{"formula": "Sr2Pd4Bi3Sb", "sg": "P-4m2, no. 115", "xc": "r2SCAN+rVV10", "unscreened plasma frequency [eV]": 3.70, "v_F,rms [×10⁵ m/s]": 5.37, "product of electrical resistivity ρ and carrier mean free path λ [×10⁻¹⁶ Ω m²]": 21.5, "min. plasma freq. [eV]": 2.11, "highest plasma frequency ω_p in any direction [eV]": 4.28, "resistivity–mean free path product along the best axis [×10⁻¹⁶ Ω m²]": 16.6}
{"formula": "Ni2MoO5", "sg": "P-1, no. 2", "xc": "r2SCAN+U", "magnetic moment [μB per atom]": 0.00}
{"formula": "La2Pt3Ga", "sg": "Fmmm, no. 69", "xc": "r2SCAN meta-GGA", "bulk resistivity times mean free path along the axis where the product is largest [×10⁻¹⁶ Ω m²]": 28.4}
{"formula": "Rb2LiBi", "sg": "Cmcm, no. 63", "xc": "r2SCAN+SOC", "remark": "doubtful", "hole conductivity effective mass (directional harmonic mean) [m0]": 1.729}
{"formula": "Ti2NbZn2", "sg": "P-1, no. 2", "xc": "r2SCAN meta-GGA", "mean imaginary dielectric constant ε₂ due to interband transitions at wavelengths of 800 to 2500 nm": 45}
{"formula": "Na3Mg2TcO6", "sg": "C2/m, no. 12", "xc": "HSE06 hybrid DFT", "calculated E_g [eV]": 1.58}
{"formula": "Pb2HgF6", "sg": "Immm, no. 71", "case": "(100) facet, 8.2 Å film", "xc": "PET-MAD-S 1.6 (machine-learned potential)", "specific surface energy [J m⁻²]": 0.32}
{"formula": "ordered Ta0.5Nb2.5Ir", "sg": "P-4m2, no. 115", "xc": "r2SCAN meta-GGA", "first-neighbor distance r(Nb–Nb) [Å]": 2.56, "closest Ta–Nb contact distance [Å]": 2.58, "closest Ta–Ir contact distance [Å]": 2.87}
{"formula": "WP4O12", "sg": "C2/c", "xc": "r2SCAN+U", "electric field gradient (EFG) V_zz at tungsten nuclei [×10²¹ V/m²]": -17.4, "EFG asymmetry parameter η at the W site": 0.24}
{"formula": "ScNbSi", "sg": "I4/mmm, no. 139", "case": "(100) facet, 5.7 Å film", "xc": "HSE06 hybrid DFT", "calculated E_g [eV]": 0.00}
{"formula": "Y3ZrZn2", "sg": "P4/mmm, no. 123", "xc": "r2SCAN meta-GGA", "density of states at the Fermi level [per eV per atom]": 0.92}
{"formula": "Yb(OH)2Cl", "sg": "Pnma, no. 62", "xc": "r2SCAN+rVV10", "layer thickness between outermost atomic planes [Å]": 5.27, "interlayer distance in the bulk crystal [Å]": 6.28, "shortest interlayer contact [Å]": 2.45}